| Formula | Space group | Functional | Cell volume V (16 atoms) [Å³] |
|---|---|---|---|
| SrYOs₃Si₃ | P4/nmm, tetragonal | r2SCAN meta-GGA | 301.4 |